Calculations on MoMnPt4Al2 (P4mm) with PBEsol yield a maximum local spin moment of 3.610 μB.
Calculations on the (110) surface of HfZr4Zn (P4/mmm) (4.4 Å film) with r2SCAN yield a surface energy σ of 1.54 J m⁻².
With AM05, we obtain for AlLu₄Mg₃ (#123) a volume of 23.8 Å³ per atom.
Calculations on Pb(SeO3)2 (P21/c) with r2SCAN yield an EFG V_zz (Pb) of -6.29 ×10²¹ V/m², a η_Q(Pb) of 0.51, an EFG V_zz (Se) of -35.1 ×10²¹ V/m² and a η_Q(Se) of 0.08.
With r²SCAN with HSE06 band edges, we obtain for MgPd on GaN(0001) (remark: this method failed its lab check) a Schottky barrier Φ_n of 1.16 eV and a Schottky barrier Φ_p of 1.99 eV.
With HSE06, we obtain for InGeSe3 (P-31m) a calculated minimum direct band gap of 1.71 eV.
With r2SCAN, we obtain for Ti4VS8 (R-3m) an unscreened plasma frequency of 2.06 eV, a v_F,rms of 2.92 ×10⁵ m/s, a product of electrical resistivity ρ and carrier mean free path λ of 37.3 ×10⁻¹⁶ Ω m², a ħω_p,min of 1.01 eV, a ħω_p (max) of 2.42 eV and a ρλ product along the best axis of 27.2 ×10⁻¹⁶ Ω m².
Calculations on As₂Mg₃ (#137) with r²SCAN+rVV10 yield a formation enthalpy of -0.76 eV per atom. Experiment gives As2Mg3 (phase not stated) a formation enthalpy of -440 kJ/mol (298 K, Knudsen effusion mass spectrometry).
With r2SCAN, we obtain for CNb₄P₂ (#189) a Fermi-level DOS projected onto Nb 4d orbitals (per eV per Nb atom) of 0.75, a Fermi-level DOS projected onto C 2p orbitals (per eV per C atom) of 0.13 and a Fermi-level DOS projected onto P 3p orbitals (per eV per P atom) of 0.11.
With r2SCAN, we obtain for BaCo on an a-ZrO₂ substrate (remark: a learned potential made the glass; this method failed a lab check: effective work function on HfO₂) an effective gate work function φ_m,eff of 3.55 eV.
Calculations on C₂₁H₃₀AgF₆Sb (#146) with r²SCAN+rVV10 yield an EFG V_zz (Ag) of 15.5 ×10²¹ V/m², a η_Q(Ag) of 0.00, an EFG V_zz (Sb) of -0.27 ×10²¹ V/m², a η_Q(Sb) of 0.00, an absolute value of the nuclear quadrupole coupling constant of antimony of 3.60 MHz and a highest NQR transition frequency for Sb of 1.08 MHz.
With r²SCAN+rVV10, we obtain for the (110) surface of PdAu3 (I4/mmm) a work function of 5.05 eV.
Calculations on Au₅GeSn (#123) with r2SCAN yield a mean Bader atomic volume of gold of 20.7 Å³, a mean Bader atomic volume of tin of 17.8 Å³ and a mean Bader atomic volume of germanium of 13.6 Å³.
With r2SCAN, we obtain for niobium dissolved at low concentration in FeMn₃Si₄ (#146) a Nb solution enthalpy of 0.31 eV, an E_sol(Nb) at the solubility limit of 1.71 eV and a Nb impurity relaxation volume Ω_rel of 12.8 Å³.
With r2SCAN, we obtain for Ru₆SnZr₅ (#71) an EFG V_zz (Sn) of 2.12 ×10²¹ V/m² and a η_Q(Sn) of 0.27.
Calculations on the point defect V_{S} in AsCu₄KS₄ (#4) (site 2a at 0.34 0.44 0.95) with r²SCAN with HSE06 band edges (remark: further charges may be stable) yield a number of unpaired spins in charge state +1 of 1 and a number of unpaired spins in charge state 0 of 0.00.
With HSE06, we obtain for the XPS O 1s signal of O₅V₂ (#12) a core-level binding energy referenced to the VBM of 526.59 eV.
With HSE06 with spin–orbit coupling, we obtain for mobile electrons in Cu₄InY (#216) a S at carrier concentration 1e+18 cm⁻³ and T = 300 K of 6 μV K⁻¹, a S at carrier concentration 1e+19 cm⁻³ and T = 300 K of -5 μV K⁻¹ and a S at carrier concentration 1e+20 cm⁻³ and T = 300 K of -40 μV K⁻¹.
With r2SCAN, we obtain for Co₃Ni₂Pr (#191) (remark: 4f moments left out) a max. atomic moment of 1.87 μB, a saturation magnetization of 0.78 T, a Fermi-level spin polarization magnitude of 68 % and an energy of the lowest non-ferromagnetic order relative to the ferromagnetic state of 15 meV per magnetic atom.
Calculations on Li₃NbSe₃Te (#160) with HISS yield a calculated E_g^dir of 3.403 eV.
Calculations on TiP-type AsHf with r2SCAN yield a ħω_p (intraband, unscreened) of 3.11 eV, a lowest principal unscreened plasma frequency of 2.39 eV, a lowest plasmon excitation energy of 19.88 eV, a plasmonic quality factor −ε_1/ε_2 at 633 nm of 0.14, a solar absorptance α_s (opaque) of 45 % and a T_vis of a 10 nm film of 31 %.
With HSE06, we obtain for AlCuIn₄S₈ (#111) (on the lattice of CuIn4AlSe8) a calculated E_g^dir of 1.461 eV.
Calculations on the (111) facet of B2 AlCo (terminated by a half-occupied layer of Co, with Al beneath) with r2SCAN yield a surface energy σ of 2.61 J m⁻².
With r²SCAN with spin–orbit coupling, we obtain for mobile electrons in MoS₈W₃ (#187) (remark: The undoped crystal's own electrons and holes change the coefficient by 10 μV/K or more up to 10¹⁸ per cm³ at 900 K, and the second set's often at heavier doping and lower temperature too. Those values hang on the gap, and on giving electrons and holes the same relaxation time. r2SCAN usually makes a gap too narrow) a S at carrier concentration 1e+18 cm⁻³ and T = 600 K of -629 μV K⁻¹, a S at carrier concentration 1e+19 cm⁻³ and T = 600 K of -432 μV K⁻¹, a S at carrier concentration 1e+20 cm⁻³ and T = 600 K of -248 μV K⁻¹ and a S at carrier concentration 1e+21 cm⁻³ and T = 600 K of -107 μV K⁻¹.